Computed values

1. trigonal Ge₅As₂Te₈ (space group P-3m1): hybrid DFT (HSE06) calculated 1L band gap 0.30 eV
2. tetragonal AlInMgTe₄ (space group I-4), at 300 K: r²SCAN+rVV10 lattice contribution to the thermal conductivity parallel to a 3.4 W/mK, κ_L,b 3.4 W/mK, κ_lat (c axis) 3.7 W/mK
3. monoclinic Sr₂SiSe₂S₂ (space group P2₁/m), positive charge carriers (holes): HSE06 + SOC absolute Seebeck coefficient S(T = 300 K) at doping level N = 1e+18 cm⁻³ 470 uV/K, absolute Seebeck coefficient S(T = 300 K) at doping level N = 1e+19 cm⁻³ 276 uV/K, absolute Seebeck coefficient S(T = 300 K) at doping level N = 1e+20 cm⁻³ 114 uV/K, absolute Seebeck coefficient S(T = 300 K) at doping level N = 1e+21 cm⁻³ 32 uV/K
4. orthorhombic Sn₂SrS₄ (space group Pnma): r²SCAN+rVV10 energy above the hull (EAH) 83 meV/atom, cohesive energy E_c 4.05 eV atom⁻¹, density ρ 3.69 g/cm^3, formation energy with SOC -1.016 eV atom⁻¹
5. YCrO4F (space group C2/m), holes: HSE06 + SOC (remark: The holes are so heavy that they may hop rather than move in bands, which the calculation assumes) absolute Seebeck coefficient S(T = 300 K) at doping level N = 1e+18 cm⁻³ 775 uV/K, absolute Seebeck coefficient S(T = 300 K) at doping level N = 1e+19 cm⁻³ 577 uV/K, absolute Seebeck coefficient S(T = 300 K) at doping level N = 1e+20 cm⁻³ 379 uV/K, absolute Seebeck coefficient S(T = 300 K) at doping level N = 1e+21 cm⁻³ 180 uV/K
6. inverse spinel CuFe2O4 (space group Imma): PBE+D3 (remark: D3 may have made this false) Cu spin moment 0.47 Bohr magnetons, Fe spin moment 3.45 Bohr magnetons
7. rhombohedral CuBa₂O₂Br (space group R-3m): r²SCAN+rVV10 and r²SCAN electron Fröhlich coupling constant 3.30, e⁻ polaron binding energy 106 meV, polaron effective mass m*_p (electron) 2.1 m₀, mean LO phonon frequency ω_LO 31 meV
8. tetragonal Sn₂ZnBeAs₄ (space group I-4): DFT (r2SCAN) a-axis length 5.730 Å, lattice parameter c 11.55 Å
9. hexagonal In₃Au₂Ti₃ (space group P-62m): DFT (r2SCAN) λ at the reflectance dip 400 nm, R_min at the reflectivity dip 43 %
10. Pt(110)/1L PbI₂ junction: r²SCAN+rVV10 (remark: the sheet didn't stay whole) rigid work of separation 1.352 J/m2, interface distance d 2.462 Å, contact work function 5.426 eV, vacuum-level shift ΔE_vac upon sheet adsorption -0.598 eV
11. tetragonal AgLiBeGeS₄ (space group I-4): DFT-PBEsol average electron effective mass 0.43 m₀
12. monoclinic Nb₂GaO₅(001) slab (space group P2₁/m): DFT (r2SCAN) E_surf 0.13 J/m2